r2SCAN run on RbK3Ru2O8 (space group P-3m1), 99Ru Mössbauer spectrum finished: isomer shift at Ru nuclei with respect to a metallic Ru absorber = 0.47 mm/s, nuclear quadrupole coupling constant of ruthenium = 0.06 mm/s, EFG Vzz (Ru) = 0.72 ×10²¹ V/m², asymmetry parameter of the electric field gradient at Ru = 0.06
r2SCAN run on Cr4Ru (space group I4/m), 99Ru Mössbauer spectrum finished: isomer shift at Ru nuclei with respect to a metallic Ru absorber = 0.02 mm/s, nuclear quadrupole coupling constant of ruthenium = 0.31 mm/s, EFG Vzz (Ru) = 4.04 ×10²¹ V/m², asymmetry parameter of the electric field gradient at Ru = 0.00
r2SCAN run on La8RuCu2 (space group C2/m), 99Ru Mössbauer spectrum finished: isomer shift at Ru nuclei with respect to a metallic Ru absorber = 0.18 mm/s, nuclear quadrupole coupling constant of ruthenium = 0.93 mm/s, EFG Vzz (Ru) = 12.0 ×10²¹ V/m², asymmetry parameter of the electric field gradient at Ru = 0.98
r2SCAN run on MoRu (space group C2/m), 99Ru Mössbauer spectrum finished: isomer shift at Ru nuclei with respect to a metallic Ru absorber = 0.08 mm/s, nuclear quadrupole coupling constant of ruthenium = 0.17 mm/s, EFG Vzz (Ru) = 2.19 ×10²¹ V/m², asymmetry parameter of the electric field gradient at Ru = 0.88
r2SCAN run on orthorhombic LiSnRuO₄ (space group Imma), 99Ru Mössbauer resonance finished: isomer shift at Ru nuclei with respect to a metallic Ru absorber = -0.58 mm/s, nuclear quadrupole coupling constant of ruthenium = -1.05 mm/s, EFG Vzz (Ru) = -13.5 ×10²¹ V/m², asymmetry parameter of the electric field gradient at Ru = 0.97
r2SCAN run on tetragonal SrRuSn₄ (space group I4/mcm), 99Ru Mössbauer resonance finished: isomer shift at Ru nuclei with respect to a metallic Ru absorber = -0.62 mm/s, nuclear quadrupole coupling constant of ruthenium = 0.03 mm/s, EFG Vzz (Ru) = 0.43 ×10²¹ V/m², asymmetry parameter of the electric field gradient at Ru = 0.00
r2SCAN run on tetragonal Y₂Ni₃RuGa₄ (space group P4̄m2), 99Ru Mössbauer resonance finished: isomer shift at Ru nuclei with respect to a metallic Ru absorber = -0.28 mm/s, nuclear quadrupole coupling constant of ruthenium = 0.50 mm/s, EFG Vzz (Ru) = 6.49 ×10²¹ V/m², asymmetry parameter of the electric field gradient at Ru = 0.00
r2SCAN run on rhombohedral Y₂RuZn₃ (space group R3̄m), 99Ru Mössbauer resonance finished: isomer shift at Ru nuclei with respect to a metallic Ru absorber = -0.30 mm/s, nuclear quadrupole coupling constant of ruthenium = 0.11 mm/s, EFG Vzz (Ru) = 1.48 ×10²¹ V/m², asymmetry parameter of the electric field gradient at Ru = 0.00